Simulation summary

bilayer Nb3Br8 was studied in r2SCAN+rVV10, where its work of separation equals 0.223 J/m², its shear stiffness equals 8.50 GPa/nm and its gap between the layers' outermost nuclei equals 3.21 Å.

LaH2(111) on a Cu(110) substrate, coincidence cell 2 was studied in r2SCAN+rVV10, where its work of separation equals 2.34 J/m², its shortest distance across equals 1.68 Å and its contact potential equals -2.03 eV.

SiC(110) [F-43m] on a SrO(100) substrate was studied in r2SCAN+rVV10, where its work of separation equals 0.98 J/m², its shortest distance across equals 1.65 Å and its interface dipole equals 2.06 eV.

Within r2SCAN+rVV10, Co2AlSi2(01-11) on a Si3Ge(112) [diamond structure (110)] substrate (remark: this method failed a lab check: work of separation) is found to have a work of separation of 2.59 J/m².

TiSi(210) on a SnO2(100) substrate was studied in r2SCAN+rVV10 (remark: this method failed a lab check: work of separation), where its work of separation equals 2.40 J/m².

Pm-3m SrTiO3(110) on Pm-3m LaAlO3(110) was studied in r2SCAN+rVV10, where its work of separation equals 3.50 J/m², its shortest distance across equals 1.88 Å and its interface dipole equals 0.161 eV.

Ag2GeO3(011) on a MnF2(100) substrate was studied in r2SCAN+rVV10, where its work of separation equals 0.771 J/m², its shortest distance across equals 2.07 Å and its interface dipole equals -0.309 eV.

MoP(10-11) on a CdZnTe2(100) [zincblende (110)] substrate was studied in r2SCAN+rVV10 (remark: this method failed a lab check: work of separation), where its work of separation equals 1.57 J/m².

Within r2SCAN+rVV10, Ti(10-10) on a Mo5Si3(110) substrate is found to have a work of separation of 5.00 J/m², a shortest distance across of 2.52 Å and a contact potential of -0.947 eV.

the Sn(100)/Pd2Si(0001) (Fe2P structure) interface was studied in r2SCAN+rVV10, where its work of separation equals 2.00 J/m², its work of adhesion (at most twice the metal's surface energy) equals 1.19 J/m², its contact angle equals 0 degrees and its spacing equals 2.06 Å.

ZnGeP2(100) on an InGa3N4(010) [wurtzite (11-20)] substrate was studied in r2SCAN+rVV10, where its work of separation equals 1.56 J/m², its shortest distance across equals 1.86 Å and its interface dipole equals -0.63 eV.

NdZn(100) on a Si3Ge(110) [diamond structure (100)] substrate was studied in r2SCAN+rVV10 (remark: this method failed a lab check: work of separation), where its work of separation equals 2.68 J/m².